First-principles data

## monoclinic LuOF
r²SCAN results
mh* (∥ c): 1.4 m_e
hole effective mass along the b axis: 1.5 m_e

## cesium silver neptunium sulfide (Cs2AgNp3S8) (P1)
r²SCAN+rVV10 results
effective mass of holes at 15° to the ac-plane normal: 0.87 m_e
hole effective mass at 2 degrees from the crystallographic a direction: 1.8 m_e

## PdSO4 (P42/m)
r²SCAN results
valence-band hole effective mass within the ab plane: 3.3 m_e
mh* (∥ c): 4.8 m_e

## Al2Sn2Se5 (C2/m)
r²SCAN+rVV10 results
hole effective mass along [100]: 0.40 m_e
hole effective mass along the b axis: 1.3 m_e

## C24H16Cl4I2N4O4Ru2 (P-1)
r²SCAN+rVV10 results
hole effective mass at 14° from [11−1]: 7.4 m_e
hole effective mass at 17° from [1−1−1]: 26 m_e

## BaAg2ZrS4 (I222)
r²SCAN+rVV10 results
mh* (∥ c): 0.32 m_e
hole effective mass along [100]: 0.53 m_e
hole effective mass along the b axis: 0.54 m_e

## C10H11NO2S (P-1)
r²SCAN+rVV10 results
effective mass of holes at 20° to the ac-plane normal: 2.6 m_e
hole effective mass at 11° from [1−11]: 5.8 m_e

## HfCu2Te2Se (C2/m)
r²SCAN results
hole effective mass along the b axis: 0.15 m_e
mh* (∥ c): 1.1 m_e
mh* (⊥ bc plane): 1.7 m_e

## sodium ruthenium oxide (Na2RuO4) (P21/c)
r²SCAN results
hole effective mass along the b axis: 32 m_e

## Sr3Se2O6I2 (C2)
r²SCAN results
mh* (⊥ bc plane): 1.4 m_e
hole effective mass along the b axis: 5.8 m_e
mh* (∥ c): 6.8 m_e

## NaH2PO4·2H2O (P212121)
r²SCAN results
hole effective mass along the b axis: 17 m_e
hole effective mass along [100]: 30 m_e
mh* (∥ c): 32 m_e

## sodium promethium thulium selenide (Na3Pm2TmSe6) (C2/m)
r²SCAN+rVV10 results
hole effective mass along the b axis: 0.74 m_e
hole effective mass along [100]: 0.75 m_e
out-of-plane hole effective mass (⊥ ab): 1.6 m_e

## aluminum chromium selenide (Al2Cr4Se9) (P-3c1)
r²SCAN results
valence-band hole effective mass within the ab plane: 0.83 m_e
mh* (∥ c): 0.32 m_e

## K2NaH2IO6·4H2O (P-1)
r²SCAN+rVV10 results
hole effective mass at 14° from [011]: 15 m_e
hole effective mass at 26° from [1−11]: 26 m_e

## Rb2HAsO4·6H2O (Cc)
r²SCAN results
hole effective mass at 3 degrees from the crystallographic a direction: 19 m_e
hole effective mass along the b axis: 20 m_e
valence-band hole effective mass at an angle of 3° to the reciprocal axis c*: 36 m_e

## C11H15Cl2NO6 (P-1)
r²SCAN+rVV10 results
hole effective mass at 3 degrees from the crystallographic a direction: 2.2 m_e
hole effective mass at 21° from [111]: 18 m_e

## RbC2N7O6 (P-1)
r²SCAN results
hole effective mass at 4° from [110]: 6.1 m_e
hole effective mass at 18° from [1−10]: 34 m_e

## samarium iron nitride (Sm2FeN3) (Immm)
r²SCAN results
hole effective mass along the b axis: 0.52 m_e
hole effective mass along [100]: 0.79 m_e
mh* (∥ c): 1.4 m_e

## Tl2Hg(SeO3)2 (R-3m)
r²SCAN results
valence-band hole effective mass within the ab plane: 3.6 m_e
mh* (∥ c): 0.93 m_e

## SnZnAsP (R3m)
r²SCAN results
valence-band hole effective mass within the ab plane: 0.26 m_e
mh* (∥ c): 1.1 m_e

## C12H9NO3S2 (P-1)
r²SCAN+rVV10 results
effective mass of holes at 6° to the ac-plane normal: 12 m_e
hole eff. mass (6° from c): 48 m_e

## Y2Ag2US6 (C2/m)
r²SCAN results
hole effective mass at 2 degrees from the crystallographic a direction: 4.9 m_e
valence-band hole effective mass at an angle of 2° to the reciprocal axis c*: 10 m_e
hole effective mass along the b axis: 14 m_e

## barium bismuth oxide (Ba4Bi2O) (I4mm)
r²SCAN+rVV10 results
valence-band hole effective mass within the ab plane: 0.22 m_e
mh* (∥ c): 3.0 m_e

## Cs-Rb-Tl-Bi compound Cs2RbTlBi2 (Ibam)
r²SCAN+rVV10 results
hole effective mass along [100]: 0.56 m_e
mh* (∥ c): 2.2 m_e
hole effective mass along the b axis: 4.7 m_e